Within HSE, a Ga dopant on an In site adjacent to a Zn dopant on an In site in cubic indium(III) oxide is found to have an E$_{bind}$ (Fermi level in the middle of the gap, energy cost of separating the pair) of 0.00 eV, an E$_{bind}$ (Fermi level at the conduction band minimum, energy cost of separating the pair) of 0.00 eV and an E$_{bind}$ (neutral pair from neutral constituents, energy cost of separating the pair) of 0.19 eV. Within HSE, a Bi substitutional adjacent to a S substitutional in diamond-cubic germanium (remark: a level of Bi_Ge–S_Ge(0) may be missing) is found to have an E$_{bind}$ (neutral pair from neutral constituents, energy cost of separating the pair) of 1.28 eV. A P dopant on a Si site adjacent to the H interstitial in zincblende GeSi (F$\bar{4}$3m) (alloy with ordered site occupancy) was studied in HSE (remark: P_Si–H_i(+2) can rearrange into a lower defect; P_Si(+1) can rearrange into a lower defect), where its E$_{bind}$ ((P$_{\mathrm{Si}}$–H$_{\mathrm{i}}$)[2+] from P$_{\mathrm{Si}}$[+] + H$_{\mathrm{i}}$[+], energy cost of separating the pair) equals -0.34 eV. An As dopant on a Si site adjacent to a C dopant on an O site in alpha-quartz silica (P3$_{2}$21) was studied in HSE (remark: As_Si–C_O can rearrange into a lower defect), where its E$_{bind}$ ((As$_{\mathrm{Si}}$–C$_{\mathrm{O}}$)[0] from As$_{\mathrm{Si}}$[0] + C$_{\mathrm{O}}$[0], energy cost of separating the pair) equals 3.34 eV and its E$_{bind}$ ((As$_{\mathrm{Si}}$–C$_{\mathrm{O}}$)[-] from As$_{\mathrm{Si}}$[-] + C$_{\mathrm{O}}$[0], energy cost of separating the pair) equals 2.41 eV. A Hf dopant on an In site adjacent to a Ga vacancy in IGZO (P2/m) (alloy with ordered site occupancy) was studied in HSE (remark: Hf_In–v_Ga(+2) can rearrange into a lower defect; the host may rearrange around Hf_In–v_Ga(+2); Hf_In–v_Ga can rearrange into a lower defect; the host may rearrange around v_Ga(0); v_Ga can rearrange into a lower defect), where its E$_{bind}$ ((Hf$_{\mathrm{In}}$–V$_{\mathrm{Ga}}$)[2+] from Hf$_{\mathrm{In}}$[+] + V$_{\mathrm{Ga}}$[0] + h⁺, energy cost of separating the pair) equals 0.79 eV. A Be dopant on a Ga site adjacent to a Si dopant on an In site in CuAu-type As$_{2}$GaIn (alloy with ordered site occupancy) was studied in HSE, where its E$_{bind}$ ((Be$_{\mathrm{Ga}}$–Si$_{\mathrm{In}}$)[0] from Be$_{\mathrm{Ga}}$[-] + Si$_{\mathrm{In}}$[+], energy cost of separating the pair) equals 0.24 eV. A Sr dopant on a Hf site adjacent to a Ta dopant on a Hf site in baddeleyite-type hafnia was studied in HSE, where its E$_{bind}$ (Fermi level in the middle of the gap, energy cost of separating the pair) equals 0.63 eV and its E$_{bind}$ (Fermi level at the conduction band minimum, energy cost of separating the pair) equals -0.27 eV. A Fe dopant on a Ga site adjacent to a Mg dopant on a Ga site in monoclinic gallium(III) oxide was studied in r²SCAN, where its E$_{bind}$ ((Fe$_{\mathrm{Ga}}$–Mg$_{\mathrm{Ga}}$)[+] from Fe$_{\mathrm{Ga}}$[+] + Mg$_{\mathrm{Ga}}$[0], energy cost of separating the pair) equals 0.80 eV, its E$_{bind}$ ((Fe$_{\mathrm{Ga}}$–Mg$_{\mathrm{Ga}}$)[0] from Fe$_{\mathrm{Ga}}$[0] + Mg$_{\mathrm{Ga}}$[0], energy cost of separating the pair) equals 0.83 eV and its E$_{bind}$ ((Fe$_{\mathrm{Ga}}$–Mg$_{\mathrm{Ga}}$)[-] from Fe$_{\mathrm{Ga}}$[0] + Mg$_{\mathrm{Ga}}$[-], energy cost of separating the pair) equals 0.05 eV. Within HSE, a Se dopant on a S site adjacent to a S vacancy in molybdenite (molybdenum disulphide) (P6$_{3}$/mmc) (remark: Se_S–v_S(-1) has its parts in two layers) is found to have an E$_{bind}$ (Fermi level at the conduction band minimum, energy cost of separating the pair) of 0.00 eV. Within HSE, a Cl dopant on a C site adjacent to a Sc dopant on a Si site in 4H-silicon carbide is found to have an E$_{bind}$ (Fermi level at the valence band maximum, energy cost of separating the pair) of 1.78 eV, an E$_{bind}$ (Fermi level in the middle of the gap, energy cost of separating the pair) of 2.25 eV, an E$_{bind}$ (Fermi level at the conduction band minimum, energy cost of separating the pair) of 0.74 eV and an E$_{bind}$ (neutral pair from neutral constituents, energy cost of separating the pair) of 3.44 eV. An Al dopant on a Zr site adjacent to a F dopant on an O site in baddeleyite (zirconium dioxide) was studied in PBE0, where its E$_{bind}$ ((Al$_{\mathrm{Zr}}$–F$_{\mathrm{O}}$)[+] from Al$_{\mathrm{Zr}}$[0] + F$_{\mathrm{O}}$[+], energy cost of separating the pair) equals 0.18 eV and its E$_{bind}$ ((Al$_{\mathrm{Zr}}$–F$_{\mathrm{O}}$)[0] from Al$_{\mathrm{Zr}}$[-] + F$_{\mathrm{O}}$[+], energy cost of separating the pair) equals 0.65 eV. Na on Sn's site next to Y on Sn's site in α-SnO (P4/nmm) was studied in HSE, where its E$_{bind}$ ((Na$_{\mathrm{Sn}}$–Y$_{\mathrm{Sn}}$)[0] from Na$_{\mathrm{Sn}}$[-] + Y$_{\mathrm{Sn}}$[+], energy cost of separating the pair) equals 0.23 eV. Within r²SCAN, an In dopant on a Ga site adjacent to a N interstitial in wurtzite gallium nitride (remark: In_Ga–N_i(-1) is lower with its parts further apart) is found to have an E$_{bind}$ ((In$_{\mathrm{Ga}}$–N$_{\mathrm{i}}$)[-] from In$_{\mathrm{Ga}}$[0] + N$_{\mathrm{i}}$[-], energy cost of separating the pair) of -0.24 eV. Within PBE0, a F dopant on an O site adjacent to a Ti dopant on a Hf site in zircon-type hafnium silicate (remark: the host may rearrange around F_O(-1)) is found to have an E$_{bind}$ ((F$_{\mathrm{O}}$–Ti$_{\mathrm{Hf}}$)[3-] from F$_{\mathrm{O}}$[-] + Ti$_{\mathrm{Hf}}$[2-], energy cost of separating the pair) of -0.92 eV. Within r²SCAN, a Mg dopant on a Si site adjacent to a Ti dopant on a Si site in β-silicon nitride is found to have an E$_{bind}$ ((Mg$_{\mathrm{Si}}$–Ti$_{\mathrm{Si}}$)[0] from Mg$_{\mathrm{Si}}$[0] + Ti$_{\mathrm{Si}}$[0], energy cost of separating the pair) of 0.06 eV, an E$_{bind}$ ((Mg$_{\mathrm{Si}}$–Ti$_{\mathrm{Si}}$)[-] from Mg$_{\mathrm{Si}}$[-] + Ti$_{\mathrm{Si}}$[0], energy cost of separating the pair) of 0.08 eV and an E$_{bind}$ ((Mg$_{\mathrm{Si}}$–Ti$_{\mathrm{Si}}$)[2-] from Mg$_{\mathrm{Si}}$[2-] + Ti$_{\mathrm{Si}}$[0], energy cost of separating the pair) of 0.16 eV. Al on Si's site next to B on Si's site in Si2N2O (Cmc21) was studied in PBE0, where its E$_{bind}$ ((Al$_{\mathrm{Si}}$–B$_{\mathrm{Si}}$)[+] from Al$_{\mathrm{Si}}$[0] + B$_{\mathrm{Si}}$[+], energy cost of separating the pair) equals 0.39 eV, its E$_{bind}$ ((Al$_{\mathrm{Si}}$–B$_{\mathrm{Si}}$)[0] from Al$_{\mathrm{Si}}$[0] + B$_{\mathrm{Si}}$[0], energy cost of separating the pair) equals 0.59 eV, its E$_{bind}$ ((Al$_{\mathrm{Si}}$–B$_{\mathrm{Si}}$)[-] from Al$_{\mathrm{Si}}$[-] + B$_{\mathrm{Si}}$[0], energy cost of separating the pair) equals 0.41 eV and its E$_{bind}$ ((Al$_{\mathrm{Si}}$–B$_{\mathrm{Si}}$)[2-] from Al$_{\mathrm{Si}}$[-] + B$_{\mathrm{Si}}$[-], energy cost of separating the pair) equals -0.64 eV. Within r²SCAN, a Mo dopant on a W site adjacent to a N dopant on a S site in 2H-tungsten disulfide is found to have an E$_{bind}$ ((Mo$_{\mathrm{W}}$–N$_{\mathrm{S}}$)[0] from Mo$_{\mathrm{W}}$[0] + N$_{\mathrm{S}}$[0], energy cost of separating the pair) of -0.08 eV and an E$_{bind}$ ((Mo$_{\mathrm{W}}$–N$_{\mathrm{S}}$)[-] from Mo$_{\mathrm{W}}$[0] + N$_{\mathrm{S}}$[-], energy cost of separating the pair) of -0.08 eV. An Ag dopant on a Zn site adjacent to the H interstitial in zincblende zinc sulphide was studied in HSE, where its E$_{bind}$ (Fermi level at the valence band maximum, energy cost of separating the pair) equals 0.57 eV, its E$_{bind}$ (Fermi level in the middle of the gap, energy cost of separating the pair) equals 1.12 eV, its E$_{bind}$ (Fermi level at the conduction band minimum, energy cost of separating the pair) equals -0.49 eV and its E$_{bind}$ (neutral pair from neutral constituents, energy cost of separating the pair) equals 3.25 eV. Within HSE, a Na dopant on a Zn site adjacent to a Na dopant on a Zn site in wurtzite zinc oxide (P6$_{3}$mc) (remark: a level of Na_Zn may be missing) is found to have an E$_{bind}$ ((Na$_{\mathrm{Zn}}$–Na$_{\mathrm{Zn}}$)[-] from Na$_{\mathrm{Zn}}$[-] + Na$_{\mathrm{Zn}}$[-] + h⁺, energy cost of separating the pair) of 0.47 eV and an E$_{bind}$ ((Na$_{\mathrm{Zn}}$–Na$_{\mathrm{Zn}}$)[2-] from Na$_{\mathrm{Zn}}$[-] + Na$_{\mathrm{Zn}}$[-], energy cost of separating the pair) of -0.57 eV. A C dopant on a B site adjacent to a Mg dopant on a B site in zincblende boron nitride was studied in r²SCAN, where its E$_{bind}$ ((C$_{\mathrm{B}}$–Mg$_{\mathrm{B}}$)[+] from C$_{\mathrm{B}}$[+] + Mg$_{\mathrm{B}}$[0], energy cost of separating the pair) equals 0.30 eV, its E$_{bind}$ ((C$_{\mathrm{B}}$–Mg$_{\mathrm{B}}$)[0] from C$_{\mathrm{B}}$[+] + Mg$_{\mathrm{B}}$[-], energy cost of separating the pair) equals 0.78 eV and its E$_{bind}$ ((C$_{\mathrm{B}}$–Mg$_{\mathrm{B}}$)[2-] from C$_{\mathrm{B}}$[-] + Mg$_{\mathrm{B}}$[-], energy cost of separating the pair) equals 0.04 eV. B on Mg's site next to N on O's site in MgO (Fm-3m) was studied in HSE (remark: some electrons of B_Mg(-2) may be the host's own), where its E$_{bind}$ (Fermi level at the conduction band minimum, energy cost of separating the pair) equals 1.52 eV. Within r²SCAN, Te on Si's site next to interstitial F in diamond cubic Si (Fd-3m) is found to have an E$_{bind}$ ((Te$_{\mathrm{Si}}$–F$_{\mathrm{i}}$)[+] from Te$_{\mathrm{Si}}$[2+] + F$_{\mathrm{i}}$[-], energy cost of separating the pair) of 1.47 eV. A Ge dopant on a La site adjacent to a La vacancy in hexagonal lanthana (P$\bar{3}$m1) was studied in HSE (remark: the host may rearrange around Ge_La–v_La(0); Ge_La–v_La can rearrange into a lower defect; the host may rearrange around v_La(-1)), where its E$_{bind}$ ((Ge$_{\mathrm{La}}$–V$_{\mathrm{La}}$)[0] from Ge$_{\mathrm{La}}$[+] + V$_{\mathrm{La}}$[-], energy cost of separating the pair) equals 0.40 eV. Within HSE, a Si vacancy adjacent to the H interstitial in zircon-type ZrSiO$_{4}$ (remark: the host may rearrange around v_Si–H_i(+1); v_Si(0) can rearrange into a lower defect; the host may rearrange around v_Si(0); v_Si can rearrange into a lower defect) is found to have an E$_{bind}$ (Fermi level at the valence band maximum, energy cost of separating the pair) of 2.17 eV. Sr on Hf's site next to a vacancy of O in HfZrO4 (Pc) (an ordered alloy) was studied in PBE0 (remark: the host may rearrange around Sr_Hf–v_O(+2)), where its E$_{bind}$ ((Sr$_{\mathrm{Hf}}$–V$_{\mathrm{O}}$)[2+] from Sr$_{\mathrm{Hf}}$[0] + V$_{\mathrm{O}}$[2+], energy cost of separating the pair) equals 1.09 eV. A B substitutional adjacent to a Mg substitutional in carbon (Fd$\bar{3}$m) was studied in HSE, where its E$_{bind}$ ((B$_{\mathrm{C}}$–Mg$_{\mathrm{C}}$)[+] from B$_{\mathrm{C}}$[-] + Mg$_{\mathrm{C}}$[+] + h⁺, energy cost of separating the pair) equals 3.03 eV, its E$_{bind}$ ((B$_{\mathrm{C}}$–Mg$_{\mathrm{C}}$)[0] from B$_{\mathrm{C}}$[-] + Mg$_{\mathrm{C}}$[+], energy cost of separating the pair) equals 1.71 eV, its E$_{bind}$ ((B$_{\mathrm{C}}$–Mg$_{\mathrm{C}}$)[-] from B$_{\mathrm{C}}$[-] + Mg$_{\mathrm{C}}$[0], energy cost of separating the pair) equals 0.93 eV and its E$_{bind}$ ((B$_{\mathrm{C}}$–Mg$_{\mathrm{C}}$)[2-] from B$_{\mathrm{C}}$[-] + Mg$_{\mathrm{C}}$[-], energy cost of separating the pair) equals -1.06 eV. Within r²SCAN, the H interstitial adjacent to the H interstitial in cubic scandia is found to have an E$_{bind}$ ((H$_{\mathrm{i}}$–H$_{\mathrm{i}}$)[2+] from H$_{\mathrm{i}}$[+] + H$_{\mathrm{i}}$[+], energy cost of separating the pair) of -0.20 eV, an E$_{bind}$ ((H$_{\mathrm{i}}$–H$_{\mathrm{i}}$)[0] from H$_{\mathrm{i}}$[-] + H$_{\mathrm{i}}$[+], energy cost of separating the pair) of 0.55 eV and an E$_{bind}$ ((H$_{\mathrm{i}}$–H$_{\mathrm{i}}$)[2-] from H$_{\mathrm{i}}$[-] + H$_{\mathrm{i}}$[-], energy cost of separating the pair) of -0.11 eV. Within r²SCAN, a N dopant on a P site adjacent to a Si dopant on an In site in zincblende indium phosphide (F$\bar{4}$3m) is found to have an E$_{bind}$ ((N$_{\mathrm{P}}$–Si$_{\mathrm{In}}$)[+] from N$_{\mathrm{P}}$[0] + Si$_{\mathrm{In}}$[+], energy cost of separating the pair) of -0.02 eV. Within HSE, a Si dopant on a Sb site adjacent to a Te dopant on a Sb site in zincblende gallium antimonide (F$\bar{4}$3m) is found to have an E$_{bind}$ ((Si$_{\mathrm{Sb}}$–Te$_{\mathrm{Sb}}$)[0] from Si$_{\mathrm{Sb}}$[-] + Te$_{\mathrm{Sb}}$[+], energy cost of separating the pair) of 0.23 eV. Mg on Al's site next to O on N's site in wurtzite AlN (P63mc) was studied in HSE, where its E$_{bind}$ (Fermi level at the valence band maximum, energy cost of separating the pair) equals 0.58 eV, its E$_{bind}$ (Fermi level in the middle of the gap, energy cost of separating the pair) equals 1.15 eV, its E$_{bind}$ (Fermi level at the conduction band minimum, energy cost of separating the pair) equals 0.24 eV and its E$_{bind}$ (neutral pair from neutral constituents, energy cost of separating the pair) equals 5.78 eV. Within HSE, a N dopant on an O site adjacent to an Al vacancy in theta-aluminum oxide (remark: N_O–v_Al(+2) can rearrange into a lower defect; N_O–v_Al can rearrange into a lower defect; the host may rearrange around v_Al(+1)) is found to have an E$_{bind}$ ((N$_{\mathrm{O}}$–V$_{\mathrm{Al}}$)[2+] from N$_{\mathrm{O}}$[+] + V$_{\mathrm{Al}}$[+], energy cost of separating the pair) of 5.38 eV. An Al dopant on a Ti site adjacent to an O vacancy in rutile titanium dioxide (P4$_{2}$/mnm) was studied in r²SCAN (remark: sensitive to the host's soft mode), where its E$_{bind}$ ((Al$_{\mathrm{Ti}}$–V$_{\mathrm{O}}$)[+] from Al$_{\mathrm{Ti}}$[-] + V$_{\mathrm{O}}$[2+], energy cost of separating the pair) equals 0.12 eV.